First-principles data

Compound & Functional & Interface energy E$_{int}$ [J/m^2] \\
\hline
Si(001) covered by ZrSi$_2$, with O segregation & r2SCAN & 0.10 \\
ScNi on GaN(0001) & r2SCAN & -0.02 \\
PtSi on Si(111), with segregated F & r2SCAN & -0.13 \\
YRh on InGaAs2(001) & r2SCAN & -0.37 \\
InP(001) covered by CoSi$_2$ & r2SCAN & 1.47 \\
InGaP$_2$(110) covered by NbTe$_2$ & r2SCAN & 0.75 \\
Pt2Ge on β-Ga2O3(100) & r2SCAN & 1.61 \\
GaSb(001) covered by Mo$_5$Si$_3$ & r2SCAN & 1.67 \\